First-principles data

| formula | space group | method | remark | net moment per formula unit [μB] |
|---|---|---|---|---|
| Fe1 Se6 Ta2 | Cmcm, orthorhombic | r²SCAN+rVV10 | - | 0.00 |
| monoclinic TaNi3 | - | optB86b-vdW | - | 0.00 |
| La2 Mn1 O4 | Fmmm, orthorhombic | PBEsol | doubtful: it relaxed to a cell whose proportions differ from the given one's by over 8%; another spin order may be lower | 3.57 |
| CaB2O4 | P63 | r2SCAN | - | 0.00 |
| Ag2 Ce2 O2 S1 Te1 | Imma, orthorhombic | PBEsol | another spin order may be lower | 1.98 |
| zabuyelite (Li2CO3) | - | r2SCAN | - | 0.00 |
| Cu2 K1 Se2 | C2/m, monoclinic | r²SCAN+rVV10 | - | 0.00 |
| Al2 Co1 Ir1 | P4/mmm, tetragonal | PBEsol | - | 0.16 |
| Hg3Te2I2 | I213 | r²SCAN+D4 | - | 0.00 |
| SrCu2O2 | I41/amd | r2SCAN | - | 0.00 |
| Nb38WO40 | P4 | r2SCAN | - | 0.00 |
| Fe5MnSi2 | P-4m2 | r2SCAN | doubtful: it relaxed to a cell whose proportions differ from the given one's by over 8%; another spin order may be lower | 14.42 |
| MnPdAl2 | P4/mmm | PBEsol | - | 1.99 |
| Ba2 Fe1 S5 U1 | Cmc21, orthorhombic | r²SCAN+rVV10 | - | 0.00 |
| NaAlO2 | P41212 | r2SCAN | - | 0.00 |
| L12 Pd3Fe | - | PW91 | - | 4.24 |
| Ga2 O6 Ra3 | I4/mmm, tetragonal | r2SCAN | - | 0.00 |
| Al4 Nb3 O16 Ta1 | Pm, monoclinic | r2SCAN | - | 0.00 |
| orthorhombic antiperovskite Ba3SiO | - | r²SCAN+rVV10 | - | 0.00 |
| HfBeB | P63/mmc | r2SCAN | - | 0.00 |
| As4 Sc5 Te1 | Immm, orthorhombic | r2SCAN | - | 0.00 |
| Al1 Ge1 Li3 O5 | Cm, monoclinic | r²SCAN+rVV10 | - | 0.00 |
| Ag3 Mn1 S4 | I-42m, tetragonal | LDA | - | 1.87 |
| H1 Nb1 Te2 | P63/mmc, hexagonal | r²SCAN+rVV10 | - | 0.00 |